Within PBEsol, from the optical spectrum, CaMgPd (space group P4/nmm) (wavelength: 800, thickness: 10) is found to have a plasma energy of the free electrons of 4.51 eV.